DFT results

crystal  symmetry  functional  result
In4SnS3  I4/mmm  HSE06 hybrid DFT  cell volume V 375.9 Å³; number of atoms in the cell 16
HgGaSeTe  No. 123  PET-OMAD-S (machine-learned potential)  unit cell volume 95.73 Å³; number of atoms in the cell 4; volume per atom 23.93 Å³
Li2Ge2Se3  C2/m  r2SCAN meta-GGA  unit-cell volume 328.0 Å³; number of atoms in the cell 14
CdZn₅O₆  No. 146  SevenNet-0 (machine-learned potential)  cell volume V (hexagonal axes) 471.3 Å³; number of formula units Z 3
ludwigite-type Ni₂CoO₂(BO₃)  -  r2SCAN+U  conventional cell volume (Z = 4) 321.8 Å³
cubic perovskite sodium magnesium fluoride  -  PBE+D3(BJ)  volume of the unit cell (5 atoms) 59.77 Å³
Pb2InBr5  I4/mcm  r2SCAN+rVV10  unit cell volume (32 atoms) 977.9 Å³; volume per atom 30.56 Å³
rock-salt lithium iodide  -  vdW-DF2  cell volume (Z = 4) 233.4 Å³
Ca₂TiVO₆  No. 123  CHGNet 0.3.0 (machine-learned potential)  cell volume V (Z = 1) 115.9 Å³
LN (LiNbO₃)  No. 99  DFT (PBE)  conventional cell volume 64.33 Å³; number of atoms in the cell 5
Hf₃ZrTi₄Ge₄  No. 38  r2SCAN meta-GGA  unit cell volume 425.2 Å³; number of formula units Z 2
Rb₂TaF₂Br₄  No. 12  DFT (PBEsol)  unit cell volume 526.1 Å³; number of atoms in the cell 18
CoPt₄Ni₈  No. 12  EAM (force field)  cell volume V 305.7 Å³; number of formula units Z 2
Ni₂PdSn₄  No. 166  optPBE-vdW  unit cell volume (hexagonal axes) 420.5 Å³; number of atoms in the cell 21
Pd₇Pt₄Ag  No. 164  r2SCAN meta-GGA  conventional cell volume (12 atoms) 182.4 Å³; volume per atom 15.20 Å³
Sr₃Ga₂As₂S₂  No. 166  r2SCAN meta-GGA  volume of the unit cell (hexagonal axes) 696.1 Å³; number of formula units Z 3